## tetragonal UIrPtGaSi (space group P4/nmm, tetragonal)
DFT (r2SCAN) results
unit cell volume: 175.8 Å³
number of formula units Z: 2
volume per atom: 17.58 Å³

## tetragonal CO2 (space group I-42d, tetragonal)
GAM results
unit cell volume: 92.52 Å³
number of formula units Z: 4

## hexagonal Ta2NiZn3 (space group P63/mmc, hexagonal)
DFT (r2SCAN) results
unit-cell volume: 168.6 Å³
number of formula units Z: 2

## trigonal SrFeIrO6 (space group P312, trigonal)
DFT (r2SCAN) results
unit cell volume: 118.1 Å³
number of atoms in the cell: 9
volume per atom: 13.12 Å³

## cubic LiNbNiZn (space group F-43m, cubic)
DFT-PBE results
cell volume: 211.2 Å³
number of atoms in the cell: 16
volume per atom: 13.20 Å³

## ScAuTi2O6 (space group I-42m)
DFT-PBE results
unit cell volume: 222.5 Å³
number of atoms in the cell: 20
volume per atom: 11.12 Å³

## AlB2-type TaB2
r²SCAN+rVV10 results
conventional cell volume: 27.24 Å³
number of formula units Z: 1

## orthorhombic NbMoW2Se8 (space group Pmm2, orthorhombic)
GFN1-xTB (tight binding) results
unit-cell volume (12 atoms): 223.8 Å³

## triclinic MgZnCd3Te5 (space group P1, triclinic)
DFT-PBEsol results
cell volume V: 326.4 Å³
number of formula units Z: 1

## ZnHgS2 (space group P21/m)
DFT (LDA) results
volume of the unit cell: 169.7 Å³
number of formula units Z: 2

## cubic ordered CsSr0.5Ca0.5Br3 (space group Fm-3m, cubic)
hybrid DFT (HSE06) results
cell volume: 1618 Å³
number of atoms in the cell: 40

## monoclinic Bi2Sb4Se3Te6 (space group C2/m, monoclinic)
PBE+D3(BJ) results
unit cell volume: 911.9 Å³
number of formula units Z: 2

## tetragonal ordered CuIn0.5Ga0.5Se2 (space group I-4, tetragonal)
PBE0 results
unit cell volume: 374.8 Å³
number of atoms in the cell: 16

## cubic ZnPo (space group F-43m, cubic)
PBEsol+SOC results
volume of the unit cell: 252.1 Å³
number of formula units Z: 4
volume per atom: 31.52 Å³

## rhombohedral Ga2B2AsSb3 (space group R3m, rhombohedral)
MACE-MPA-0 (machine-learned potential) results
unit cell volume (hexagonal axes, Z = 3): 533.9 Å³

## monoclinic K2Th2O5 (space group C2/m, monoclinic)
DFT-PBEsol results
conventional cell volume (18 atoms): 353.5 Å³

## orthorhombic Y3TaO7 (space group Cmcm, orthorhombic)
DFT-PBEsol results
unit cell volume (44 atoms): 570.5 Å³

## Ag5In3 (space group C2/c)
DFT (r2SCAN) results
cell volume: 618.6 Å³
number of atoms in the cell: 32

## WMo (space group Cmmm)
DFT-PBE results
unit cell volume (12 atoms): 191.3 Å³
volume per atom: 15.95 Å³

## orthorhombic MnRhPdCu (space group Pma2, orthorhombic)
DFT (r2SCAN) results
unit cell volume (8 atoms): 109.0 Å³

## Hf2TiN (space group Cmmm)
HISS results
unit-cell volume (8 atoms): 130.4 Å³
volume per atom: 16.30 Å³

## monoclinic BaTeF6 (space group Cm, monoclinic)
DFT (r2SCAN) results
conventional cell volume (16 atoms): 250.2 Å³
volume per atom: 15.64 Å³

## rhombohedral AlB5N6 (space group R3, rhombohedral)
GFN1-xTB (tight binding) results
unit-cell volume (hexagonal axes, Z = 3): 243.5 Å³
volume per atom: 6.763 Å³

## B4 MgSe
PET-MAD-S 1.6 (machine-learned potential) results
volume of the unit cell: 105.5 Å³
number of formula units Z: 2